Calculated properties

Sc2PtZn in Fm-3m by DFT (r2SCAN) -> resistivity at 300 K of a square wire 8 nm wide in r2SCAN 40.4 μΩ cm
MgRh₂In in Fm3̄m, no. 225 by DFT (r2SCAN) -> resistivity at 300 K of a square wire 8 nm wide in r2SCAN 20.2 μΩ cm
TcSi in P2₁3, no. 198 by DFT (r2SCAN) -> resistivity at 300 K of a square wire 8 nm wide in r2SCAN 86.9 μΩ cm
NiCuBe₃Zn in R3m, no. 160 by DFT (r2SCAN) -> resistivity at 300 K of a square wire 8 nm wide in r2SCAN 20.8 μΩ cm
SrGeH in Cmcm, no. 63 by DFT (r2SCAN) -> resistivity at 300 K of a square wire 8 nm wide in r2SCAN 34.1 μΩ cm
A15 Nb₃Ir by DFT (r2SCAN) -> resistivity at 300 K of a square wire 8 nm wide in r2SCAN 43.6 μΩ cm
Sc₃N₂S in P3̄m1, no. 164 by DFT (r2SCAN) -> resistivity at 300 K of a square wire 8 nm wide in r2SCAN 26.5 μΩ cm, product of density and phonon-limited resistivity at 300 K 65.8 μΩ cm g/cm³
ordered Ga₀.₅Al₀.₅ in Cmc2₁, no. 36 by DFT (r2SCAN) -> resistivity at 300 K of a square wire 8 nm wide in r2SCAN 21.7 μΩ cm
Ta2N3 in P-4m2 by DFT (r2SCAN) -> resistivity at 300 K of a square wire 8 nm wide in r2SCAN 57.1 μΩ cm